CB electrons in WMoO6 (R3m) was studied in r2SCAN + spin-orbit coupling, where its thermoelectric power at 900 K and a carrier density of 1e+18 cm⁻³ equals -764 μV K⁻¹, its thermoelectric power at 900 K and a carrier density of 1e+19 cm⁻³ equals -566 μV K⁻¹, its thermoelectric power at 900 K and a carrier density of 1e+20 cm⁻³ equals -370 μV K⁻¹ and its thermoelectric power at 900 K and a carrier density of 1e+21 cm⁻³ equals -191 μV K⁻¹.